| Formula | Symmetry | Theory | n(Zn 3d) per atom summed over filled states | Occupied Zn 3d band center relative to the Fermi level [eV] |
|---|---|---|---|---|
| tetragonal YScPdZn | P4mm | DFT-r2SCAN | 9.9 | -7.27 |